First-principles data

Ir3Ge4 [C2/m]
functional: DFT-r2SCAN
elastic constant (C46): -2.4 GPa

RbMnPuS₃ [Cmcm]
functional: r2SCAN+rVV10 shifted to the HSE06 gap
calculated onset above band gap: 0.65 eV
onset of direct absorption at 10 per μm: 2.74 eV
direct absorption at 589 nm: 0.00 per μm
efficiency of an ideal solar cell 0.5 μm thick by direct absorption: 10.3 %

fluorite-type SrF₂
functional: DFT-r2SCAN
electron density of states mass: 0.53 m_e
effective density of conduction states at 300 K: 9.7e+18 per cm³
distance to the next conduction band: 3.21 eV
hole mass: 3.0 m_e
hole density of states mass: 12 m_e
effective density of valence states at 300 K: 1e+21 per cm³

SrPdSi3 [I4mm], (100) surface, ending in SrPdSi3 over SrPdSi3
functional: DFT-r2SCAN
tensile surface stress averaged over directions: 1.3 N/m

MgIr₂ [P6₃/mmc]
functional: PBEsol+SOC
superconducting gap: 0.20 meV
gap spread: 35 %
London penetration depth: 68 nm
coherence length: 230 nm
Sommerfeld coefficient with phonon enhancement: 7.7 mJ/(K² mol of formula units)
states of both spins at Fermi level: 0.71 per eV per atom

BaV₂O₆ [C222], electrons in the conduction band
functional: HSE06+SOC
Seebeck coefficient at 300 K (doping 1e+18 per cm³): -671 μV/K
Seebeck coefficient at 300 K (doping 1e+19 per cm³): -474 μV/K
Seebeck coefficient at 300 K (doping 1e+20 per cm³): -282 μV/K
Seebeck coefficient at 300 K (doping 1e+21 per cm³): -119 μV/K

Mg₄FeO₅ [P2₁/m]
functional: r2SCAN+U
bulk modulus: 139 GPa
experimental value: Mg0.8Fe0.2O (alloy, rock-salt, Fm-3m): bulk modulus 158 GPa (300 K, isothermal, second-order Birch-Murnaghan fit, X-ray diffraction)

ZnGa₃ON₃ [P1], C substituting for O (C_O), Wyckoff position 1a (0.16, 0.83, 0.45)
functional: r2SCAN with HSE06 band edges
remark: further charges may be stable
unpaired electrons (charge 0): 2
unpaired electrons (charge -1): 1
unpaired electrons (charge -2): 0.00

Cs2BiInBr6 [P21/c]
functional: r2SCAN+rVV10
volume: 39.2 Å³ per atom

TlHgO [C2/m]
functional: r2SCAN+rVV10
energy above hull: 33 meV/atom
cohesive energy: 2.48 eV/atom
density: 10.12 g/cm³
formation energy with spin-orbit coupling: -0.472 eV/atom

Ba₂Pd₅Zn₁₂ [R3̄m]
functional: DFT-r2SCAN
electrons per atom (filled shells, Ba 5p): 6.0
band centre from the Fermi level (filled shells, Ba 5p): -13.53 eV
electrons per atom (filled shells, Pd 4d): 9.6
band centre from the Fermi level (filled shells, Pd 4d): -3.15 eV
electrons per atom (filled shells, Zn 3d): 10
band centre from the Fermi level (filled shells, Zn 3d): -7.45 eV

amorphous Sn67Ga19Zn14 oxide
functional: r2SCAN+rVV10
remark: a learned potential made the glass
density: 6.36 g/cm³

RbScAs₂O₇ [P2₁/c]
functional: DFT-r2SCAN
electron density of states mass: 0.60 m_e
effective density of conduction states at 300 K: 1.2e+19 per cm³
distance to the next conduction band: 0.49 eV
hole mass: 5.8 m_e
hole density of states mass: 5.8 m_e
effective density of valence states at 300 K: 3.5e+20 per cm³

a-Al₂₆.₉Si₁₄.₅O₃₆.₉N₂₁.₇
functional: r2SCAN+rVV10
remark: a learned potential made the glass
electronic dielectric constant: 3.24
static dielectric constant: 9.11

NbCoRhZn [F4̄3m]
functional: DFT-r2SCAN
calculated band gap: 0.00 eV

BiP₅ [P2₁/m]
functional: DFT-HSE06
calculated band gap with spin-orbit coupling: 0.00 eV

CaLa₃Sb₄ [Pm3̄m]
functional: r2SCAN+rVV10
plasma frequency: 2.64 eV
rms Fermi velocity: 3.83 ×10⁵ m/s
resistivity times mean free path: 28.4 ×10⁻¹⁶ Ω m²

Zr₂FeIn₃ [P6₃/mmc]
functional: MACE-MPA-0 (machine-learned potential)
remark: not the ground state
volume: 20.3 Å³ per atom

HfSiC2 [P63mc], Sn substituting for Si (site 2 of 2), 1 in 12
functional: DFT-HSE06
calculated widest gap near the Fermi level: 1.647 eV
calculated gap between filled and empty levels: 1.647 eV

Ca₄As₂S [I4̄2d]
functional: DFT-r2SCAN
vibrational free energy (50 K): 30 meV/atom
vibrational free energy (100 K): 26 meV/atom
vibrational free energy (200 K): 7 meV/atom
vibrational free energy (298 K): -22 meV/atom
vibrational free energy (600 K): -157 meV/atom
vibrational free energy (1000 K): -394 meV/atom

PbSnSe₂ [P4/nmm], (100) facet, 8.7 Å thin film
functional: DFT-PBEsol
mean distance to the nearest neighbour: 2.802 Å
distance between the film's outermost nuclei: 6.351 Å
shortest distance between two atoms: 2.770 Å

MgHgTe₂ [I4̄2d], (102) facet
functional: r2SCAN+rVV10
surface energy: 0.36 J/m²

As segregated on the Si site at the C49-TiSi₂(021)/Si(110) contact interface, 1.19 x 10^14 cm^-2
functional: DFT-HSE06
remark: an idealized interface; the same calculation in r2SCAN failed its lab check
electron barrier: 0.42 eV
hole barrier: 0.73 eV

TbCo4B [P6/mmm]
functional: DFT-r2SCAN
interband ε2 (0.5 eV): 76
interband ε2 (0.75 eV): 57
interband ε2 (1 eV): 49
interband ε2 (1.25 eV): 36
interband ε2 (1.5 eV): 31
interband ε2 (2 eV): 22